Calculated properties

With r²SCAN+rVV10, we obtain for tetragonal GaAl2P2As (I-4m2) an E_f of -0.61 eV per atom.